At the Boltzmann transport with scattering in proportion to the density of states (r2SCAN's bands fitted to HSE06's, with spin-orbit coupling) level, Bi2SbS3 (space group P-3m1) (temperature: 300, bands: hse06, doping: 20) shows a thermoelectric power for 10²⁰ electrons/cm³ at room temperature assuming a relaxation time inversely proportional to the density of states of -99 μV/K and a thermopower at p = 10²⁰ cm⁻³ and T = 300 K with a scattering rate proportional to the density of states of -125 μV/K.